Q: What does r2SCAN meta-GGA give for calcium bismuth tin oxide (CaBi<sub>2</sub>SnO<sub>6</sub>) in R3?
A: The maximum longitudinal piezoelectric stress coefficient is 4.57 C/m², the effective d<sub>33</sub> along the optimum direction is 194 pC/N, the max. shear d coefficient is 379 pC/N, the magnitude of the hydrostatic piezoelectric coefficient d<sub>h</sub> is 33.1 pC/N, the effective g<sub>33</sub> along the optimum direction is 136 mV m/N and the highest thickness coupling coefficient k_t² is 40.6 %.

Task: estimate the r2SCAN meta-GGA result for intermetallic Ca<sub>2</sub>LaIn<sub>9</sub> in P4/mmm.
Answer: La 5d PDOS per atom integrated over occupied states 2.5, centre of gravity of the occupied La 5d states with respect to the Fermi energy -2.15 eV, La 4f PDOS per atom integrated over occupied states 0.1, centre of gravity of the occupied La 4f states with respect to the Fermi energy -1.22 eV, In 5s PDOS per atom integrated over occupied states 1.2 and centre of gravity of the occupied In 5s states with respect to the Fermi energy -5.13 eV